At the PBEsol+DMFT level, Ta$_{4}$WRu (space group P4/mmm) shows a Sommerfeld constant of 7.794 mJ/(mol K²).